Task: estimate the hybrid DFT (HSE06) result for the cotunnite-type SrH$_2$ (101) surface [#62] (terminated by SrH over H, from the bulk band edges).
Answer: surface electron affinity (EA) 0.55 eV

Q: What does r²SCAN+rVV10 with HSE06 band edges give for F-43m AlAs(110) on Cmc21 ZrGeTe4(010), fit 2?
A: The E$_v$(AlAs) - E$_v$(ZrGeTe$_4$) is -0.760 eV and the E$_c$(AlAs) - E$_c$(ZrGeTe$_4$) is 0.582 eV.

Task: estimate the r²SCAN+rVV10 result for MgHg$_2$CdTe$_4$ [#121].
Answer: root-mean-square displacement of Mg along one axis at 0 K 0.064 Å, root-mean-square displacement of Hg along one axis at 0 K 0.049 Å, root-mean-square displacement of Cd along one axis at 0 K 0.050 Å and root-mean-square displacement of Te along one axis at 0 K 0.044 Å

Task: estimate the rVV10 result for C$_{28}$H$_{24}$N$_2$O$_4$S$_4$ [#2] (under 0.5 GPa) (remark: doubtful: the cell isn't fully relaxed).
Answer: lowest zone-center optical phonon frequency (negative if imaginary) 49.19 cm⁻¹

Q: What does DFT (r2SCAN) give for Th$_4$NpS$_{10}$ [#87]?
A: The magnitude of the Np spin magnetic moment with spin-orbit coupling is 2.82 μB.

Task: estimate the DFT (r2SCAN) result for the Zr$_3$Fe (100) surface [#12] (terminated by Zr over 2 Zr).
Answer: E$_{vac}$ − E$_F$ 3.69 eV

Task: estimate the r²SCAN+rVV10 result for BaHI$_2$ [#12].
Answer: hole effective mass at 12 degrees from the direction perpendicular to the bc plane 0.73 m_e, b-axis hole mass m$_h$,b 1.5 m_e and hole effective mass at 12° from the c axis 3.1 m_e

Task: estimate the DFT (r2SCAN) result for Zr$_5$Os$_3$C [#123].
Answer: formation energy per atom -0.62 eV per atom

Q: What does r²SCAN+rVV10 give for C$_{17}$H$_{13}$CoN$_2$Se$_2$ [#2]?
A: The formation energy per atom is 0.07 eV per atom.

Q: What does DFT (r2SCAN) give for Sc$_2$Al$_3$Ge$_2$ [#12]?
A: The modulus of rigidity (G) is 65.5 GPa, the Young modulus is 159 GPa, the transverse contraction ratio is 0.22, the ρ is 4.26 g/cm^3, the bulk modulus of elasticity is 93.5 GPa and the universal elastic anisotropy (A$_U$) is 0.15.

Q: What does derived from ABINIT (r²SCAN) and from the RPA on formation and cohesion (on r²SCAN's orbitals) give for KCu$_4$Se$_3$ [#123]?
A: The RPA correction to the DFT formation energy is -0.031 eV per atom.

Q: What does DFT (r2SCAN) give for LiSr2Al(CN2)4 [C2/c]?
A: The energy above hull (E$_{hull}$) is 7 meV atom⁻¹, the cohesive energy E$_c$ is 5.66 eV per atom and the ρ is 2.70 g/cm^3.